DFT results

Formula, Symmetry, Case, Method, Remark, Result
ordered PbS0.25Se0.75, R-3m, -, r2SCAN50+SOC, -, V/N 28.1 A^3/atom
Hf4ZrC4N, R3m, "neutral Hf antisite on the Zr site (HfZr), 40-atom supercell, referenced to the pure elements", r2SCAN meta-GGA, -, defect formation enthalpy ΔHf -0.07 eV
Na2LiGaAs2, Cmce, -, r2SCAN meta-GGA, -, hydrostatic pressure coefficient of the energy gap 104 meV/GPa; calculated dE_g/d ln V -3.87 eV; calculated rate of change of the minimum vertical gap with the natural logarithm of volume -3.87 eV; bulk modulus 37.1 GPa
vertical PbI2/WSeTe heterostructure of monolayers, -, -, r2SCAN+rVV10 with HSE06 band edges, this method failed a lab check: barrier for holes, valence band step from the top layer to the bottom layer 2.128 eV